Calculated properties

At the GGA-PBEsol level, Fe₁₅Ni₁₇ (R3̄m) shows a total magnetic moment of 49.44 μB/formula unit.

At the HSE06 level, BPN₂ (Pmn2₁) shows a magnetic moment of 0.00 μB/formula unit.

According to GGA-PBEsol, La₂ZnVO₆ (P4/mmm) (remark: another spin order may be lower) has a net magnetic moment of 0.88 μB per formula unit.

According to GGA-PBEsol, Co2Sb (P4/nmm) (remark: another spin order may be lower) has a magnetic moment per formula unit of 1.53 μB.

At the r²SCAN level, ZrNi₂Zn₃ (Imm2) shows a magnetic moment of 0.00 μB/formula unit.

According to r²SCAN, EuNi₂ (P6₃/mmc) has a magnetic moment of 6.52 μB/formula unit.

At the r²SCAN level, ThCo₃Zn₂ (P6/mmm) shows a total spin moment per formula unit of 0.00 μB.

At the HSE06+D3 level, Sb₂OSeS (C2/m) shows a magnetic moment of 0.00 μB/formula unit.

At the r²SCAN+rVV10 level, Cr₄TlGa (P4/nmm) (remark: doubtful) shows a total spin moment per formula unit of 0.18 μB.

At the r²SCAN level, RbK₂Li(SO₄)₂ (P3̄m1) shows a magnetic moment of 0.00 μB/formula unit.

According to r²SCAN+rVV10, CsSrAs (P4/nmm) has a total magnetization of 0.00 μB per formula unit.

According to r²SCAN, Co₂Rh₄GaAl (R3̄m) has a magnetic moment of 5.91 μB/formula unit.

At the r²SCAN level, Bi₂Zn₃O₆ (I4̄3m) shows a total magnetic moment of 0.00 μB per formula unit.

According to GGA-PBEsol, Ca6AlFeO2 (Fm-3m) (remark: doubtful; another spin order may be lower) has a magnetic moment of 1.34 μB/formula unit.

At the r²SCAN level, LaCoC2 (Cc) shows a total spin moment of 0.00 μB/formula unit.

At the r²SCAN+rVV10 level, Tl₂AgCrS₄ (C2/c) shows a net moment per formula unit of 1.00 μB.

At the r²SCAN level, KPd₃HgSe₂ (R3̄m) shows a magnetic moment of 0.00 μB per formula unit.

At the r²SCAN level, MgAlV₄O₈ (F4̄3m) (remark: the magnetic order is undecided) shows a magnetic moment of 0.00 μB/formula unit.

At the HSE06 level, VHf2NbO8 (Cmm2) (remark: another spin order may be lower) shows a magnetic moment of 2.00 μB per formula unit.

According to r²SCAN, LaNi₃Si₃ (Pm3̄n) has a total magnetic moment per formula unit of 0.00 μB.

At the r²SCAN level, V₇W (R3̄m) (remark: the magnetic order is undecided) shows a total spin moment of 0.00 μB/formula unit.

At the GGA-PBEsol level, Heusler MnNi₂Sb (Fm3̄m) shows a total magnetic moment of 3.86 μB per formula unit.

According to r²SCAN, La2Fe2S5 (Cmc21) has a total magnetic moment of 0.00 μB/formula unit.

According to r²SCAN+rVV10, Mn₃IrTe₈ (R3̄m) has a magnetic moment per formula unit of 8.71 μB.

At the GGA-PBEsol level, Mg₄MnSTe₄ (I4̄) (remark: other calculations of this phase find no net moment) shows a magnetic moment of 5.0 μB per formula unit.

At the r²SCAN level, K₃Li₂RhF₉ (P3̄m1) shows a total magnetic moment per formula unit of 1.00 μB.

At the r²SCAN level, Y₅CoSe₄ (I4/m) shows a total magnetization of 0.00 μB per formula unit.

According to GGA-PBE, Er₂AlSi₂ (Immm) (remark: 4f moments left out) has a total magnetic moment of 0.00 μB/formula unit.

According to HSE06, CuCdAlTe3 (Cc) has a magnetic moment per formula unit of 0.00 μB.

At the r²SCAN level, TlDy3Te2 (C2/m) (remark: 4f moments left out) shows a net moment per formula unit of 0.00 μB.

At the r²SCANh level, YAlCl₆ (P312) shows a total magnetic moment of 0.00 μB/formula unit.

At the r²SCANh level, Tl₂MnBr₂Cl₄ (I4/mmm) (remark: another spin order may be lower) shows a total spin moment per formula unit of 3.00 μB.